{"compound": "intermetallic ScNi₂Al₃", "space_group": "P6/mmm, No. 191", "method": "r2SCAN", "shear modulus μ [GPa]": 82.7, "E [GPa]": 205, "lateral contraction ratio ν": 0.24, "density ρ [g/cm³]": 4.56, "bulk modulus B [GPa]": 130, "elastic anisotropy (universal index)": 0.05}
{"compound": "Ba₃SrF₈ (barium strontium fluoride)", "space_group": "I4/mmm, No. 139", "system": "(110) slab, top layer Ba₂F₄, then BaSrF₄, from the bulk band edges", "method": "HSE06", "E_vac − E_VBM [eV]": 7.99}
{"compound": "BaFe(PO₄)(OH)", "space_group": "P2₁2₁2₁, No. 19", "method": "r2SCAN+U", "shortest H–O bond length [Å]": 0.96, "shortest P–O bond length [Å]": 1.54, "shortest Fe–O bond length [Å]": 1.96, "shortest Ba–O bond length [Å]": 2.68}
{"compound": "HfZr2Ni3Ga3", "space_group": "Amm2", "method": "PET-OMat-S (machine-learned potential)", "polycrystalline transverse sound velocity [km s⁻¹]": 2.616, "Debye temperature derived from elastic moduli [K]": 348.0}